Task: estimate the WC result for BaNi2Zn3 (Cmcm) (+3.38% shear strain between [001] and [010]).
Answer: density of states N(E) averaged over approximately E_F ± 0.4 eV 0.583 states/eV per atom

Q: What does HSE03 give for Sc6As2PSe3 (#12) (+2.4% strain along the [100] axis, no transverse cell relaxation)?
A: The density of states N(E) averaged over approximately E_F ± 0.4 eV is 0.353 states/eV per atom, the strain energy per atom is 6.176 meV per atom and the uniaxial stress (+ tensile, − compressive) is 4.043 GPa.

Task: estimate the rVV10 result for AgZn5 (P-62m).
Answer: density of states N(E) averaged over approximately E_F ± 0.4 eV 0.238 states/eV per atom

Q: What does optB88-vdW give for La3Ir7Pd2 (#166)?
A: The density of states N(E) averaged over approximately E_F ± 0.4 eV is 0.821 states/eV per atom.

Task: estimate the r2SCAN meta-GGA result for a neutral Y-on-Al antisite defect (9-fold site) in Y3PdAl5 (#157) (27-atom simulation cell).
Answer: density of states N(E) averaged over approximately E_F ± 0.4 eV 0.418 states/eV per atom

Q: What does HSE06 hybrid DFT give for Pt5Sn (#65)?
A: The density of states N(E) averaged over approximately E_F ± 0.4 eV is 0.609 states/eV per atom.

Q: What does mBEEF give for AgCuHgGeSe4 (#40)?
A: The density of states N(E) averaged over approximately E_F ± 0.4 eV is 0.395 states/eV per atom.

Q: What does r2SCAN meta-GGA give for Ta2Mo (I4/mmm)?
A: The density of states N(E) averaged over approximately E_F ± 0.4 eV is 0.912 states/eV per atom.

Task: estimate the rVV10 result for a neutral Ti-on-Pt antisite (site 1 of 2) in TiSnPt2Se8 (P3m1) (36-atom cell).
Answer: density of states N(E) averaged over approximately E_F ± 0.4 eV 0.376 states/eV per atom

Q: What does vdW-DF3-opt2 give for Li3ZnSc8Ni4 (I4/mmm)?
A: The density of states N(E) averaged over approximately E_F ± 0.4 eV is 0.864 states/eV per atom.

Task: estimate the GGA-PBEsol result for BaLaP2O8 (#164) (with the lattice vectors of BaScP2O8).
Answer: density of states N(E) averaged over approximately E_F ± 0.4 eV 0.703 states/eV per atom

Q: What does HSEsol give for a neutral O interstitial defect in Zr2Co2Al (#127) (30-atom simulation cell)?
A: The density of states N(E) averaged over approximately E_F ± 0.4 eV is 0.571 states/eV per atom.

Task: estimate the GGA-PBEsol result for Rh3S8 (#148).
Answer: density of states N(E) averaged over approximately E_F ± 0.4 eV 0.363 states/eV per atom

Q: What does LAK give for Pt2B (#194)?
A: The density of states N(E) averaged over approximately E_F ± 0.4 eV is 0.461 states/eV per atom.

Q: What does GGA-PBEsol give for substitutional S on the Se site in Pt2AgSe4 (#141) (1-in-16 replacement)?
A: The density of states N(E) averaged over approximately E_F ± 0.4 eV is 0.445 states/eV per atom.

Q: What does DFT-LDA give for Sc4Te4Se (#12)?
A: The density of states N(E) averaged over approximately E_F ± 0.4 eV is 0.477 states/eV per atom.

Q: What does HISS give for MgAgBi (P4/nmm)?
A: The density of states N(E) averaged over approximately E_F ± 0.4 eV is 0.141 states/eV per atom.

Q: What does GGA-PBEsol give for HfZnGa2 (#12)?
A: The density of states N(E) averaged over approximately E_F ± 0.4 eV is 0.274 states/eV per atom.

Q: What does r2SCAN meta-GGA give for Cr3WB4 (#7)?
A: The density of states N(E) averaged over approximately E_F ± 0.4 eV is 0.535 states/eV per atom and the excess enthalpy over a mechanical mixture of I41/amd CrB and I41/amd WB is 15.67 meV per atom.

Task: estimate the GGA-PBEsol result for substitutional Fe on the Ru site (site 1 of 2) in Ru4RhAl5 (#123) (1-in-16 replacement).
Answer: density of states N(E) averaged over approximately E_F ± 0.4 eV 0.644 states/eV per atom, spin polarisation in the vicinity of the Fermi level -8.89 %, net spin magnetization integrated over the cell 1.437 μB and maximum site-projected spin moment 1.376 μB

Q: What does DFT-LDA give for V3Zn6Al2Ga (C2/m)?
A: The density of states N(E) averaged over approximately E_F ± 0.4 eV is 0.393 states/eV per atom.

Task: estimate the r2SCAN meta-GGA result for a neutral Co-on-Gd antisite defect in GdCo2Si2 (#139) (40-atom simulation cell).
Answer: density of states N(E) averaged over approximately E_F ± 0.4 eV 0.496 states/eV per atom, spin polarisation in the vicinity of the Fermi level 7.09 %, net spin magnetization integrated over the cell 6.625 μB and maximum site-projected spin moment 7.169 μB

Task: estimate the r2SCAN meta-GGA result for VMo (#129) (superlattice, 2/2 stacking).
Answer: density of states N(E) averaged over approximately E_F ± 0.4 eV 0.827 states/eV per atom, direction-averaged ω_p 7.265 eV, ab-plane unscreened plasma frequency 7.354 eV, c-axis Drude plasma frequency 7.084 eV, mean ρ_0 × λ over crystal directions 6.448 10⁻¹⁶ Ω m² and in-plane ρλ product 6.211 10⁻¹⁶ Ω m²

Task: estimate the HSE06 hybrid DFT result for Ti5Ru4Ga (P4/mmm).
Answer: density of states N(E) averaged over approximately E_F ± 0.4 eV 0.357 states/eV per atom